DFT results

Compound, Space group, Functional, Result
LaAu3In4, "P4/mmm, No. 123", r2SCAN meta-GGA, average Bader charge of La 1.68 e; average Bader charge of Au -1.16 e; average Bader charge of In 0.45 e
SrPt2Sb2, "C2/m, No. 12", r2SCAN meta-GGA, average Bader charge of Sr 1.46 e; average Bader charge of Pt -0.94 e; average Bader charge of Sb 0.21 e
LaPt4Zn6, "P-6m2, No. 187", r2SCAN meta-GGA, average Bader charge of La 1.70 e; average Bader charge of Pt -1.11 e; average Bader charge of Zn 0.46 e
MoBr2Cl, "Pmmn, No. 59", r²SCAN+U+rVV10, average Bader charge of Mo 1.58 e; average Bader charge of Br -0.50 e; average Bader charge of Cl -0.58 e
CaPd2SnSb, "P4/nmm, No. 129", r2SCAN meta-GGA, average Bader charge of Ca 1.45 e; average Bader charge of Pd -0.78 e; average Bader charge of Sn 0.24 e; average Bader charge of Sb -0.14 e
Np2AsH2Se, "P-3m1, No. 164", r2SCAN meta-GGA, average Bader charge of Np 1.76 e; average Bader charge of As -1.26 e; average Bader charge of H -0.57 e; average Bader charge of Se -1.12 e
Sr2Au6In, "P-3m1, No. 164", r2SCAN meta-GGA, average Bader charge of Sr 1.46 e; average Bader charge of Au -0.59 e; average Bader charge of In 0.59 e
Mg2Pd3Al, "P-3m1, No. 164", r2SCAN meta-GGA, average Bader charge of Mg 1.60 e; average Bader charge of Pd -1.58 e; average Bader charge of Al 1.55 e
C13H9F2NO, "P-1, No. 2", r²SCAN+rVV10, average Bader charge of C 0.21 e; average Bader charge of H 0.14 e; average Bader charge of O -1.24 e; average Bader charge of N -1.32 e; average Bader charge of F -0.69 e
AgScF5, "Immm, No. 71", r2SCAN meta-GGA, average Bader charge of Ag 1.35 e; average Bader charge of Sc 2.27 e; average Bader charge of F -0.72 e
Pd2AsO6, "P42/mnm, No. 136", r2SCAN meta-GGA, average Bader charge of Pd 1.51 e; average Bader charge of As 2.73 e; average Bader charge of O -0.96 e
TlNbOCl4, "Pbca, No. 61", r²SCAN+rVV10, average Bader charge of Tl 0.81 e; average Bader charge of Nb 2.60 e; average Bader charge of O -1.04 e; average Bader charge of Cl -0.59 e